Computed values

crystal	space group	method	result
PtNi4Pd4	I4/mmm, #139	PET-OMat-S (machine-learned potential)	unit cell volume (18 atoms) 242.8 Å³; volume per atom 13.49 Å³
CaLaLiIn	P42/mmc	DFT-r2SCAN	unit cell volume (8 atoms) 239.2 Å³
Th2NAsO	Cm	r2SCAN+rVV10	cell volume (40 atoms) 791.9 Å³
FeCl2	P4_2/nmc, #137	r2SCAN+U+rVV10	volume of the unit cell 146.3 Å³; number of formula units Z 2
SnAu4Sr	F-43m, #216	PET-OMAD-S (machine-learned potential)	unit-cell volume (24 atoms) 499.0 Å³
PbZrO3	P4mm	DFT-PBE	unit cell volume 74.87 Å³; number of formula units Z 1
Cs6OPo2	P-3m1, #164	r2SCAN+D3(BJ)-ATM	cell volume V (Z = 1) 394.9 Å³
Bi2GeTe4	R-3m, #166	optB86b-vdW	unit cell volume (hexagonal axes) 679.4 Å³; number of atoms in the cell 21; volume per atom 32.35 Å³